When Li₂TlInCl₆ in R3̄ is calculated with r2SCAN+rVV10, the volume per atom is 26.4 Å^3/atom.
We ran r2SCAN+rVV10 on VMoTe₄ in Cm and found that its N(EF) including spin-orbit coupling is 0.34 per eV per atom.
When SrYRh4 in F-43m is calculated with DFT-r2SCAN, the unscreened free-carrier plasma energy ħω_p is 4.48 eV, the lowest plasmon energy is 9.19 eV, the localised surface plasmon Q factor (−ε1/ε2) for 633 nm light is 0.90, the solar absorptance of an opaque sample is 33 %, the T_vis of a 10 nm film is 28 % and the average imaginary part of the interband relative permittivity (800–2500 nm) is 52.
We ran DFT-r2SCAN on Sr₂PtGe₂ in C2/m and found that its E_f is -0.81 eV atom⁻¹.
We ran r2SCAN+U on CsCoCrF₆ in C2/m and found that its Curie temperature TC is 5.9 K, its mean-field transition temperature TMF is 19 K and its Curie-Weiss temperature θCW is -30 K.
We ran r2SCAN with spin–orbit coupling on Ti₄MoCo₅ in P4/mmm and found that its spin-only magnetisation is 0.54 T.
We ran DFT-r2SCAN on PtSbAs in P2₁/c and found that its E_f is -0.52 eV atom⁻¹.
We ran DFT-r2SCAN on HfZrC in C2/m and found that its stiffness coefficient c44 is 116 GPa, its stiffness coefficient c55 is 51.6 GPa, its stiffness coefficient c66 is 27.8 GPa, its stiffness coefficient c15 is 12.3 GPa, its stiffness coefficient c25 is 25.1 GPa and its stiffness coefficient c35 is -52.0 GPa.
When Rb₂Ge₂S₅ in C2/c is calculated with r2SCAN+rVV10 shifted to the HSE06 gap, the static index of refraction (electronic only) is 2.06, the high-frequency dielectric constant is 4.24, the real refractive index (589 nm) is 2.14, the long-wavelength refractive-index anisotropy is 0.021, the birefringence value (Δn) at λ = 589 nm is 0.026 and the Abbe's number is 17.
We ran DFT-r2SCAN on Ca₃Rh₈In in R3m and found that its plasma energy ħω_p is 4.14 eV, its vF,rms is 3.59 ×10⁵ m/s, its bulk resistivity × electron mean free path is 11.0 ×10⁻¹⁶ Ω m², its lowest Drude plasma frequency is 3.91 eV, its largest principal plasma frequency is 4.26 eV and its ρ × λ (best axis) is 10.5 ×10⁻¹⁶ Ω m².
When Y₂AgAu in P4/mmm is calculated with DFT-r2SCAN, the electric field gradient Vzz at Y is -0.03 ×10²¹ V/m², the electric field gradient Vzz at Ag is 1.64 ×10²¹ V/m² and the asymmetry parameter η of the Ag EFG tensor is 0.00.
When holes in MgGe₂Se₃ in Immm is calculated with r2SCAN with spin–orbit coupling (remark: The undoped crystal's own electrons and holes change the coefficient by 10 μV/K or more up to 10¹⁹ per cm³ at 900 K, and the second set's often at heavier doping and lower temperature too. Those values hang on the gap, and on giving electrons and holes the same relaxation time. r2SCAN usually makes a gap too narrow. HSE06 gives these bands a gap of 0.88 eV), the Seebeck coefficient at 900 K and a carrier concentration of 1e+18 cm⁻³ is 178 μV/K, the Seebeck coefficient at 900 K and a carrier concentration of 1e+19 cm⁻³ is 335 μV/K, the Seebeck coefficient at 900 K and a carrier concentration of 1e+20 cm⁻³ is 180 μV/K and the Seebeck coefficient at 900 K and a carrier concentration of 1e+21 cm⁻³ is 94 μV/K.
We ran r2SCAN with HSE06 band edges on a film of LaC₂ on c-BN(110) (remark: this method failed its lab check) and found that its n-type barrier height is 1.97 eV and its p-type barrier height is 3.81 eV.
We ran HISS on HfGeO4 in I41/a and found that its calculated band gap is 7.37 eV.
We ran DFT-r2SCAN on Cr₃Co₃B₄ in Amm2 and found that its Fermi-level density of states is 0.56 per eV per atom.
When Bi₂CoPtO₈ in Cmmm is calculated with r2SCAN+U, the (ρλ)_max (worst transport axis) is 545 ×10⁻¹⁶ Ω m².